Task: estimate the r²SCAN+U result for CuTiF₆ (copper(II) hexafluorotitanate) in C2/c, #15.
Answer: largest spin moment within a sphere 0.83 μB

Q: What does r²SCAN give for Ti5InGa3 in P63/mcm?
A: The log moment slope with log volume is 4.86 and the hydrostatic bulk modulus is 118 GPa.

Task: estimate the r²SCAN result for Ca3Zn2Si3 in Cmcm.
Answer: states at the Fermi level per eV per atom of its element (Ca 3d) 0.39, states at the Fermi level per eV per atom of its element (Zn 3d) 0.008 and states at the Fermi level per eV per atom of its element (Si 3p) 0.21

Task: estimate the HSE result for Mg₂HfGe₃O₁₀ in Cm, #8.
Answer: calculated band gap 4.7 eV

Task: estimate the r²SCAN+U result for a (011) slab of NiIn(BO₃)₂ in P1̄, #2 (terminated by O over O and NiInB₂O₂).
Answer: moment within spheres of topmost atoms (Ni) 1.17 μB

Task: estimate the r²SCAN result for a (011̄2) slab of TlAl(SO₄)₂ (anhydrous thallium alum) in P3̄m1, #164 (terminated by O over O, S, 2 O, O, TlAl, O and S).
Answer: outer atoms move out from slab middle (O) -2.75 Å

Q: What does r²SCAN+rVV10 with HSE06 band edges give for a face-centered cubic Al (110)/rhombohedral RbIO₃ (112̄0) stack (remark: this method failed a lab check: a barrier's change between two metals on one substrate)?
A: The electron barrier is 0.764 eV and the hole barrier is 2.82 eV.

Task: estimate the r²SCAN result for Ti₅Ga₂Al in I4/mmm, #139.
Answer: permittivity at 633 nm (ε1) -0.57 and permittivity at 633 nm (ε2) 18

Task: estimate the HSE result for Zn₄In₂As₃I₅ in Pmm2, #25 (carriers: both) (remark: or more).
Answer: hole mass in HSE06, in the heaviest direction 50 mₑ

Q: What does r²SCAN+U give for a neutral oxygen vacancy (V_O) in NiWO₄ (nickel tungsten oxide) in P2/c, #13?
A: The change of the net moment by a vacancy is 0.00 μB.

Task: estimate the r²SCAN+rVV10 with HSE06 band edges result for nitrogen replacing tellurium (N_Te) in BaYCuTe₂Se in Cmcm, #63 (at the allowed chemical potentials that minimize its formation energy) (remark: further charges may be stable).
Answer: formation energy with Fermi level at valence band top (charge 0) 3.25 eV and formation energy with Fermi level at valence band top (charge -1) 3.45 eV

Task: estimate the r²SCAN result for SrCaZn2Si2 in P-3m1.
Answer: volume 22 Å³/atom

Task: estimate the r²SCAN result for tin-119 Mössbauer spectra of La₂Ir₄InSn₃ in P4̄m2, #115.
Answer: mean isomer shift against CaSnO3 or SnO2 1.52 mm/s

Q: What does r²SCAN+U+rVV10 shifted to the HSE06 gap give for Cs₂VCl₄F₂ in C2/m, #12?
A: The refractive index at 589 nm (at 49° from a) is 1.72, the refractive index at 589 nm (along b) is 1.84 and the refractive index at 589 nm (at 39° from c) is 1.85.

Task: estimate the r²SCAN+SOC result for valence-band holes in MgSO₄ (anhydrous magnesium sulfate) in Pnma, #62.
Answer: Seebeck coefficient at 600 K (doping 1e+18 per cm³) 768 μV/K, Seebeck coefficient at 600 K (doping 1e+19 per cm³) 570 μV/K, Seebeck coefficient at 600 K (doping 1e+20 per cm³) 372 μV/K and Seebeck coefficient at 600 K (doping 1e+21 per cm³) 176 μV/K

Task: estimate the r²SCAN+rVV10 result for C₁₁H₁₇NO₂ in P2₁, #4.
Answer: electrons per atom (filled shells, N 2p) 4.1 and band centre from the valence band top (filled shells, N 2p) -4.44 eV

Q: What does r²SCAN give for Zr₄N₃ in C2/m, #12?
A: The plasma frequency is 3.97 eV, the rms Fermi velocity is 4.83 ×10⁵ m/s, the resistivity times mean free path is 15.9 ×10⁻¹⁶ Ω m², the lowest plasma frequency is 3.29 eV, the highest plasma frequency is 4.32 eV and the resistivity times mean free path along best axis is 13.1 ×10⁻¹⁶ Ω m².

Q: What does G₀W₀@PBE give for orthorhombic lanthanum indium oxide (geometry optimized with r2SCAN)?
A: The calculated least direct gap is 4.36 eV.

Q: What does r²SCAN with HSE06 band edges give for a chlorine antisite on the oxygen site (Cl_O) in UO₂Cl₂ (uranyl dichloride) in Pnma, #62 (Wyckoff position 4c at (0.3, 0.25, 0.94))?
A: The emission width at 300 K (electron capture at charge +1) is 0.48 eV.

Task: estimate the r²SCAN+U and HSE06 result for CrVMoO₇ in P1̄, #2.
Answer: highest polar longitudinal frequency 1041 cm-1

Q: What does r²SCAN+rVV10 with HSE06 band edges give for bromine replacing tellurium (Br_Te) in BiGeTe₃ in P3̄1m, #162 (at the allowed chemical potentials that minimize its formation energy)?
A: The formation energy with Fermi level at valence band top (charge +1) is 0.33 eV, the formation energy with Fermi level at valence band top (charge 0) is 1.00 eV and the formation energy with Fermi level at valence band top (charge -1) is 1.21 eV.

Q: What does SevenNet-l3i5 (machine-learned potential) give for YScIrNi in F-43m?
A: The longitudinal speed of sound in a polycrystal is 4.404 km/s, the transverse speed of sound in a polycrystal is 1.870 km/s and the elastic Debye temperature is 239.4 K.

Q: What does GGA-PBEsol give for Hf₂Zr₈ZnSb₅ in I422, #97?
A: The density is 8.74 g/cm³, the energy above competing phases is 4 meV/atom and the states at Fermi level is 0.65 per eV per atom.

Q: What does r²SCAN+U give for AcGeMoO6 in P312?
A: The electron density of states mass is 11 m_e, the effective density of conduction states at 300 K is 9.1e+20 per cm³, the distance to the next conduction band of its spin is 0.04 eV, the hole mass is 4.0 m_e, the hole density of states mass is 4.2 m_e and the effective density of valence states at 300 K is 2.2e+20 per cm³.

Q: What does r²SCAN+rVV10 give for C₂₈H₂₂Cl₂CuN₆O₂S₂ in P1̄, #2?
A: The electrons per atom (filled shells, Cl 3p) is 5.6 and the band centre from the valence band top (filled shells, Cl 3p) is -1.54 eV.

Q: What does r²SCAN+rVV10 give for the hexagonal Zr₅Al₃C (101̄0)/CrVO4-type InVO₄ (001) interface (remark: this method failed a lab check: work of separation)?
A: The work of separation is 2.26 J/m².

Q: What does r²SCAN give for GeTeO5 in P21?
A: The volume is 14 Å³/atom.

Q: What does r²SCAN give for Ba₃LaO₄ in C2/m, #12?
A: The elastic constant (C46) is -3.0 GPa.

Task: estimate the r²SCAN result for Mg₅ZnGa₆ in Immm, #71.
Answer: elastic constant (C44) 19.2 GPa, elastic constant (C55) 27.3 GPa and elastic constant (C66) 15.7 GPa

Task: estimate the r²SCAN+rVV10 result for Gd₂PI₂ in P3̄m1, #164.
Answer: exfoliation energy 14.9 meV/Å² and exfoliation energy without the dispersion term 2.35 meV/Å²

Task: estimate the HSE result for a phosphorus vacancy (V_P) in CaCuP in P6₃/mmc, #194 (remark: further charges may be stable).
Answer: transition level above valence band (+1/0) 0.38 eV and transition level below conduction band (+1/0) 0.04 eV

Q: What does r²SCAN give for Y₃Cu₄Ge₂Si₂ in Immm, #71?
A: The energy of formation is -0.7 eV/atom.